DFT results

Rb$_{2}$CdZn$_{2}$S$_{4}$ (space group C2/m) was studied in r2SCAN+rVV10, where its occupation n_4p per Rb atom equals 6.0, its normalized first moment of the occupied Rb 4p projected density of states about the VBM equals -10.74 eV, its occupation n_4d per Cd atom equals 10, its normalized first moment of the occupied Cd 4d projected density of states about the VBM equals -7.85 eV, its occupation n_3d per Zn atom equals 10 and its normalized first moment of the occupied Zn 3d projected density of states about the VBM equals -6.38 eV.
Within HSE06, the (001) surface of Sr2GaNbO6 (space group I4/m) (ending in Sr2O2 over GaNbO4, from the bulk band edges) is found to have an E$_{vac}$ − E$_{CBM}$ of -0.01 eV.
Y2Co2NiB6 (space group Cmmm) was studied in r2SCAN, where its net magnetization equals 0.00 μB/atom.
ScPt (space group Cmcm) was studied in r2SCAN, where its average QTAIM atomic volume of Sc equals 10.2 Å^3 and its average QTAIM atomic volume of Pt equals 26.0 Å^3.